Simulation summary

Formula; Symmetry; Method; Result
silver hexachlororhenate; R-3; r2SCAN+rVV10; maximum spin moment within an atomic sphere 1.77 μ_B
iron(II) pyrophosphate; P2_1/c; r2SCAN+U; "maximum spin moment within an atomic sphere 3.51 μ_B; energy of the most stable non-altermagnetic spin configuration with respect to the most stable altermagnetic one -2.5 meV per magnetic atom"
MgInMoO4; Imma; r2SCAN+U; "maximum spin moment within an atomic sphere 1.78 μ_B; energy of the most stable non-altermagnetic spin configuration with respect to the most stable altermagnetic one -0.6 meV per magnetic atom"
Zn3V9O16; C2; r2SCAN+U; maximum spin moment within an atomic sphere 1.78 μ_B